Calculated properties

Mg1 O2 Zn1 (No. 166) was studied in PBE+D3(BJ), where its volume of the unit cell (hexagonal axes) equals 116.0 Å³ and its number of formula units Z equals 3. KOH·4H<sub>2</sub>O (No. 1) was studied in r2SCAN+rVV10, where its unit cell volume equals 122.4 Å³ and its number of atoms in the cell equals 15. Ag1 Ca1 Zn1 (No. 12) was studied in r²SCAN, where its unit cell volume (Z = 4) equals 262.0 Å³. Cl2 Cr1 K1 O2 (No. 2) was studied in r²SCAN, where its volume of the unit cell (18 atoms) equals 432.5 Å³. Ta10Ge3Si3 (Fmm2) was studied in PET-OMat-S (machine-learned potential), where its unit cell volume equals 1052 Å³ and its number of formula units Z equals 4. Within GGA-PBEsol, ordered Si<sub>0.25</sub>Ge<sub>0.75</sub>O<sub>2</sub> (No. 81) is found to have a cell volume V of 189.2 Å³ and a number of atoms in the cell of 12. Within GGA-PBEsol, As1 Ga3 In1 Sb3 (No. 25) is found to have a unit-cell volume of 227.1 Å³ and a number of formula units Z of 1. Within rev-vdW-DF2, Ge2SbAlTe5 (P3m1) is found to have a unit cell volume of 256.5 Å³, a number of atoms in the cell of 9 and a volume per atom of 28.50 Å³. Within r2SCAN-L, Ni2 Zn1 (No. 71) is found to have a volume of the conventional unit cell (6 atoms) of 68.47 Å³ and a volume per atom of 11.41 Å³. Within r²SCAN, Ge2 Pd7 Si2 (No. 156) is found to have a unit cell volume (11 atoms) of 175.8 Å³. MgGa<sub>2</sub>S<sub>4</sub> (magnesium thiogallate) (No. 111) was studied in PBEsol+D3, where its volume of the unit cell (Z = 1) equals 148.2 Å³. O1 S3 Si2 (No. 5) was studied in r2SCAN+D3(BJ)-ATM, where its unit-cell volume (Z = 2) equals 241.4 Å³. Ag5 Pd1 Sn2 (No. 25) was studied in PET-OMAD-S (machine-learned potential), where its conventional cell volume equals 140.6 Å³, its number of atoms in the cell equals 8 and its volume per atom equals 17.58 Å³. Within HISS+SOC, double perovskite Ba<sub>2</sub>YSbO<sub>6</sub> (No. 225) is found to have a conventional cell volume of 587.9 Å³, a number of formula units Z of 4 and a volume per atom of 14.70 Å³. HfCl<sub>4</sub> (hafnium tetrachloride) (No. 13) was studied in PET-MAD-S 1.6+D3(BJ) (machine-learned potential), where its volume of the unit cell equals 272.0 Å³ and its number of formula units Z equals 2. Nb4C5 (I4/m) was studied in MACE-MPA-0 (machine-learned potential), where its volume of the unit cell (18 atoms) equals 224.1 Å³. Within r²SCAN, HgTe (mercury telluride) (No. 2) is found to have a volume of the conventional unit cell (12 atoms) of 400.3 Å³ and a volume per atom of 33.36 Å³. H<sub>8</sub>NC<sub>3</sub>Cl (No. 14) was studied in MACE-MPA-0 (machine-learned potential), where its unit cell volume equals 545.5 Å³ and its number of atoms in the cell equals 52. Within r²SCAN, As1 Pd1 Pt14 (No. 38) is found to have a unit cell volume of 496.3 Å³, a number of formula units Z of 2 and a volume per atom of 15.51 Å³. Mg1 Ni1 O4 Si1 (No. 74) was studied in r2SCAN+U, where its conventional cell volume (28 atoms) equals 261.5 Å³. Within rev-vdW-DF2, SiBr3At (Pmn21) is found to have a volume of the unit cell of 371.0 Å³ and a number of formula units Z of 2. Within GGA-PBEsol, Co8 Ni1 Rh2 (No. 12) is found to have a unit cell volume (Z = 2) of 244.6 Å³. Within r2SCAN+rVV10, B1 P1 S2 Se1 (No. 2) is found to have a unit-cell volume of 202.9 Å³, a number of atoms in the cell of 10 and a volume per atom of 20.29 Å³. Within GGA-PBEsol, Au3 Sn1 (No. 63) is found to have a cell volume V of 312.7 Å³ and a number of atoms in the cell of 16. Within GGA-PBEsol, Mg3ZnZr4Rh4 (I4mm) is found to have a unit cell volume of 413.2 Å³, a number of formula units Z of 2 and a volume per atom of 17.21 Å³. Within rev-vdW-DF2, InBN2 (Cm) is found to have a unit cell volume of 320.3 Å³, a number of formula units Z of 6 and a volume per atom of 13.34 Å³. B1 lithium chloride was studied in PET-OMat-S (machine-learned potential), where its conventional cell volume equals 136.0 Å³, its number of atoms in the cell equals 8 and its volume per atom equals 17.00 Å³. Li4 Po1 Te1 (No. 123) was studied in vdW-DF-cx, where its unit cell volume (6 atoms) equals 147.9 Å³ and its volume per atom equals 24.65 Å³. Within r²SCAN, Mo3 V2 (No. 69) is found to have a volume of the unit cell of 291.5 Å³ and a number of formula units Z of 4. Cu1 S3 V1 (No. 31) was studied in r²SCAN, where its volume of the conventional unit cell equals 216.3 Å³, its number of atoms in the cell equals 10 and its volume per atom equals 21.63 Å³. KIO<sub>3</sub> (potassium iodate) (No. 31) was studied in MACE-MPA-0 (machine-learned potential), where its volume of the conventional unit cell equals 189.8 Å³, its number of formula units Z equals 2 and its volume per atom equals 18.98 Å³. Within r²SCAN, Ag2 As1 S4 Sn1 (No. 1) is found to have a conventional cell volume of 169.3 Å³, a number of formula units Z of 1 and a volume per atom of 21.16 Å³.